LiCrTe2 [#164] was studied in WC (remark: other calculations of this phase find no net moment), where its magnetic moment per formula unit equals 3.0 μB. Ga2SbAs [#31] was studied in r2SCANh, where its magnetic moment per formula unit equals 0.00 μB. AgHfF7 [#4] was studied in r2SCAN+rVV10, where its magnetic moment per formula unit equals 0.00 μB. Within PBE, Fe2Ni4GeSi [P4/mmm] (remark: another spin order may be lower) is found to have a magnetic moment per formula unit of 5.87 μB. Ta4CoP [#124] was studied in r2SCAN, where its magnetic moment per formula unit equals 0.00 μB. Within r2SCAN+rVV10, Ti2Te3 [#148] is found to have a magnetic moment per formula unit of 0.83 μB. Within r2SCAN, SrAg3Ti4O12 [#204] is found to have a magnetic moment per formula unit of 0.00 μB. RbInCrF4 [Cm] was studied in r2SCANh, where its magnetic moment per formula unit equals 0.00 μB.